First-principles data

With r2SCAN, we obtain for the Mn-Rh-Al compound Mn$_5$Rh$_6$Al (space group #71) a magnetic moment of 0.00 μB/atom.